Computed values

compound	symmetry	theory	result
trigonal Zr₂SeTe₃	P3m1, trigonal	rev-vdW-DF2	volume of the unit cell 175.4 Å³; number of formula units Z 1
Sr2AuP	Fm-3m	PET-OMat-S (machine-learned potential)	volume of the unit cell (Z = 4) 433.7 Å³
rhombohedral Zn₅S₄Se	R3m, rhombohedral	PET-OMAD-S (machine-learned potential)	volume of the unit cell (hexagonal axes, 30 atoms) 594.7 Å³; volume per atom 19.82 Å³
Ga2AlSbAs2	Cm	r2SCAN meta-GGA	volume of the unit cell (12 atoms) 297.0 Å³
orthorhombic Si₅Ge₄Sn	Imm2, orthorhombic	PET-OMat-S (machine-learned potential)	volume of the unit cell 461.4 Å³; number of atoms in the cell 20
cubic Ba₂CdUO₆	Fm3̄m, cubic	CHGNet 0.3.0 (machine-learned potential)	volume of the unit cell 666.6 Å³; number of atoms in the cell 40
TaNi	Pm-3m	r2SCAN meta-GGA	volume of the unit cell (2 atoms) 28.46 Å³
trigonal In₄Ga₂NSb₅	P3m1, trigonal	PET-OMat-S (machine-learned potential)	volume of the unit cell 371.4 Å³; number of formula units Z 1; volume per atom 30.95 Å³
cubic BiCoS	P2₁3, cubic	r2SCAN+rVV10	volume of the unit cell 208.9 Å³; number of formula units Z 4
cubic FeAs (iron arsenide)	F4̄3m, cubic	r2SCAN meta-GGA	volume of the unit cell 140.8 Å³; number of atoms in the cell 8
trigonal MgMn₆Nb₄O₁₈	P3, trigonal	r2SCAN+U	volume of the unit cell 340.8 Å³; number of atoms in the cell 29; volume per atom 11.75 Å³
hexagonal Zr₃In	P6₃/mmc, hexagonal	PET-OMAD-S (machine-learned potential)	volume of the unit cell 172.7 Å³; number of atoms in the cell 8; volume per atom 21.59 Å³
cubic CaHfIrAl	F4̄3m, cubic	DFT (PBEsol)	volume of the unit cell (Z = 4) 281.8 Å³
InGa2Al3N6	P3m1	SOGGA11-X	volume of the unit cell (12 atoms) 139.0 Å³
orthorhombic GaTeI	Pnma, orthorhombic	r2SCAN+rVV10	volume of the unit cell (Z = 4) 418.4 Å³
orthorhombic Cu₂SnS₂Se	Imm2, orthorhombic	r2SCAN meta-GGA	volume of the unit cell 252.1 Å³; number of formula units Z 2; volume per atom 21.01 Å³
VAu2	Cmcm	PET-OMat-S (machine-learned potential)	volume of the unit cell 201.0 Å³; number of atoms in the cell 12
tetragonal Sc₂TcPt	P4/mmm, tetragonal	r2SCAN meta-GGA	volume of the unit cell (Z = 1) 68.68 Å³; volume per atom 17.17 Å³
tetragonal BaCd₂Sb	P4mm, tetragonal	DFT (PBEsol)	volume of the unit cell (Z = 1) 125.2 Å³
triclinic Bi₂₄OsSb₇S₄₈	P1, triclinic	r2SCAN+rVV10	volume of the unit cell (80 atoms) 2086 Å³
TaPt2Se3Te3	P3m1	r2SCAN+rVV10	volume of the unit cell 220.5 Å³; number of formula units Z 1; volume per atom 24.50 Å³
ScGaN2	R3m	PET-OMat-S (machine-learned potential)	volume of the unit cell (hexagonal axes) 159.4 Å³; number of formula units Z 3; volume per atom 13.28 Å³
monoclinic BiSbSTe₂	Cm, monoclinic	PET-OMat-S+D3(BJ) (machine-learned potential)	volume of the unit cell (Z = 4) 598.9 Å³
rhombohedral MgLaPd₂	R3̄m, rhombohedral	r2SCAN meta-GGA	volume of the unit cell (hexagonal axes) 261.3 Å³; number of formula units Z 3
LaY5Sc2O12	P1	SG4	volume of the unit cell (Z = 1) 284.6 Å³
orthorhombic BaCo₅As₃	Cmcm, orthorhombic	r2SCAN meta-GGA	volume of the unit cell (Z = 4) 567.4 Å³
cubic ZrAgZn₂	F4̄3m, cubic	HISS	volume of the unit cell 272.0 Å³; number of formula units Z 4
rhombohedral Ti₃SnO₈	R3̄, rhombohedral	PET-OMat-S (machine-learned potential)	volume of the unit cell (hexagonal axes) 367.9 Å³; number of atoms in the cell 36
trigonal TiSiC₂	P3m1, trigonal	DFT (PBEsol)	volume of the unit cell 185.1 Å³; number of formula units Z 4
orthorhombic BaTm₂ZnO₅	Pnma, orthorhombic	r2SCANh	volume of the unit cell (Z = 4) 475.6 Å³
CsGaS₂-mC16	C2/c, monoclinic	MACE-MPA-0 (machine-learned potential)	volume of the unit cell (Z = 4) 529.9 Å³
Cs2PuO4	I4/mmm	r2SCAN meta-GGA	volume of the unit cell 285.3 Å³; number of formula units Z 2